Simulation summary

When a Nb-on-Ga substitution (Nb_Ga) in gallium-oxygen glass (40 at.% Ga and 60 at.% O) (site-to-site average) is calculated with DFT-HSE06 (remark: this method missed its lab check; a learned potential made the glass; only 2 of 6 sites gave a value), the vertical level above valence band (charge -1 to 0) is 3.02 eV and the vertical level below conduction band (charge -1 to 0) is 0.76 eV.

When a Sb-on-Te substitution (Sb_Te) in tellurium-oxygen glass (33.3 at.% Te and 66.7 at.% O) (site-to-site average) is calculated with DFT-HSE06 (remark: this method missed its lab check; a learned potential made the glass), the vertical level above valence band (charge 0 to +1) is 0.29 eV, the vertical level below conduction band (charge 0 to +1) is 3.63 eV, the vertical level above valence band (charge 0 to -1) is 2.51 eV and the vertical level below conduction band (charge 0 to -1) is 1.41 eV.

We ran DFT-HSE06 on interstitial F in amorphous Ta2O5 (mean over sites) (remark: this method missed its lab check; a learned potential made the glass) and found that its vertical level above valence band (charge 0 to -1) is 2.57 eV and its vertical level below conduction band (charge 0 to -1) is 2.33 eV.

When an Au-on-Si substitution (Au_Si) in silicon-nitrogen-oxygen glass (40 at.% Si, 40 at.% N and 20 at.% O) (site-to-site average) is calculated with DFT-HSE06 (remark: this method missed its lab check in oxides; a learned potential made the glass), the vertical level above valence band (charge -1 to -2) is 3.92 eV, the vertical level below conduction band (charge -1 to -2) is 0.76 eV, the vertical level above valence band (charge -2 to -1) is 1.40 eV and the vertical level below conduction band (charge -2 to -1) is 3.28 eV.

When a Pt-on-Hf substitution (Pt_Hf) in hafnium-oxygen glass (33.3 at.% Hf and 66.7 at.% O) (site-to-site average) is calculated with DFT-HSE06 (remark: this method missed its lab check; a learned potential made the glass; only 3 of 6 sites gave a value), the vertical level above valence band (charge -2 to -3) is 5.67 eV and the vertical level below conduction band (charge -2 to -3) is -0.04 eV.

We ran DFT-HSE06 on a Fe-on-Zr substitution (Fe_Zr) in zirconium-oxygen glass (33.3 at.% Zr and 66.7 at.% O) (site-to-site average) (remark: this method missed its lab check; a learned potential made the glass) and found that its vertical level above valence band (charge 0 to -1) is 2.38 eV, its vertical level below conduction band (charge 0 to -1) is 2.83 eV, its vertical level above valence band (charge -1 to 0) is 0.17 eV and its vertical level below conduction band (charge -1 to 0) is 5.02 eV.